First-principles data

## LiRhS2 [P-3m1, trigonal]
PET-MAD-S 1.6 (machine-learned potential) results
G_VRH: 41.80 GPa
VRH-averaged elastic modulus E: 106.6 GPa
C11: 173.1 GPa
C12: 64.81 GPa
C13: 42.06 GPa
C33: 101.1 GPa

## Ga2SSeTe [Cm, monoclinic]
GGA-PBEsol results
G_VRH: 18.41 GPa
VRH-averaged elastic modulus E: 45.81 GPa
ν (Hill average): 0.244
polycrystalline P-wave velocity: 3.341 km s⁻¹
aggregate shear-wave velocity V_S: 1.944 km s⁻¹

## CaPtBN [P4/nmm, tetragonal]
PET-OMAD-S (machine-learned potential) results
G_VRH: 67.79 GPa
VRH-averaged elastic modulus E: 176.2 GPa
C11: 211.7 GPa
C12: 128.0 GPa
C13: 92.15 GPa
C33: 273.9 GPa

## ZnSnAsSb [I212121, orthorhombic]
GGA-PBEsol results
G_VRH: 26.71 GPa
VRH-averaged elastic modulus E: 68.63 GPa
ν (Hill average): 0.285
polycrystalline P-wave velocity: 3.959 km s⁻¹
aggregate shear-wave velocity V_S: 2.173 km s⁻¹
Debye temperature derived from elastic moduli: 237.7 K

## ordered PbSi1.5Ge1.5 [Cm, monoclinic]
DFT-LDA results
G_VRH: 41.36 GPa
VRH-averaged elastic modulus E: 102.1 GPa
frequency of the highest optical mode at Γ in the computed cell: 399.3 cm⁻¹
ν (Hill average): 0.234
polycrystalline P-wave velocity: 4.402 km s⁻¹
aggregate shear-wave velocity V_S: 2.593 km s⁻¹

## RuPd3Al4 [Im-3m, cubic]
PET-OMAD-S (machine-learned potential) results
G_VRH: 65.47 GPa
VRH-averaged elastic modulus E: 174.2 GPa
frequency of the highest optical mode at Γ in the computed cell: 309.4 cm⁻¹
PdAl–RuAl mixing energy (Pm-3m endmembers as reference): -31.29 meV/atom
ν (Hill average): 0.330
polycrystalline P-wave velocity: 5.681 km s⁻¹

## Ru5Ni2Pt [Cm, monoclinic]
MACE-MPA-0 (machine-learned potential) results
G_VRH: 136.4 GPa
VRH-averaged elastic modulus E: 351.5 GPa
frequency of the highest optical mode at Γ in the computed cell: 188.9 cm⁻¹
Ru5Pt3–Ru5Ni3 mixing energy (C2/m endmembers as reference): -4.958 meV/atom
ν (Hill average): 0.288
polycrystalline P-wave velocity: 6.028 km s⁻¹

## ScPt2Ga [P4/mmm, tetragonal]
PET-OMAD-S (machine-learned potential) results
G_VRH: 43.80 GPa
VRH-averaged elastic modulus E: 120.2 GPa
C11: 190.2 GPa
C12: 150.3 GPa
C13: 111.0 GPa
C33: 297.2 GPa

## W2CoPt5 [Amm2]
EAM (force field) results
G_VRH: 39.97 GPa
VRH-averaged elastic modulus E: 113.3 GPa
frequency of the highest optical mode at Γ in the computed cell: 193.3 cm⁻¹
WCo3–WPt3 mixing energy (P63/mmc endmembers as reference): -38.65 meV/atom
ν (Hill average): 0.418
polycrystalline P-wave velocity: 3.862 km s⁻¹

## ordered Hf0.5Zr0.5CuGa [P-6m2, hexagonal], 2:2 superlattice
MACE-MPA-0 (machine-learned potential) results
G_VRH: 68.97 GPa
VRH-averaged elastic modulus E: 172.3 GPa
ν (Hill average): 0.249
polycrystalline P-wave velocity: 4.772 km s⁻¹
aggregate shear-wave velocity V_S: 2.759 km s⁻¹
Debye temperature derived from elastic moduli: 359.0 K

## CsAg2Cl2I [P21/m]
GGA-PBEsol results
G_VRH: 3.96 GPa
VRH-averaged elastic modulus E: 10.60 GPa
ν (Hill average): 0.338
polycrystalline P-wave velocity: 1.840 km s⁻¹
aggregate shear-wave velocity V_S: 0.911 km s⁻¹

## CsHg2GaTe4 [I222, orthorhombic]
PET-OMat-S (machine-learned potential) results
G_VRH: 5.04 GPa
VRH-averaged elastic modulus E: 12.76 GPa
ν (Hill average): 0.266
polycrystalline P-wave velocity: 1.701 km s⁻¹
aggregate shear-wave velocity V_S: 0.960 km s⁻¹
Debye temperature derived from elastic moduli: 91.25 K